| formula | space group | functional | wavelength of the reflectance dip [nm] | reflectivity at the dip wavelength [%] |
|---|---|---|---|---|
| CuAu6Zn | #123 | r²SCAN | 500 | 40 |
| TiTa2Mo | P4/mmm | r²SCAN | 520 | 48 |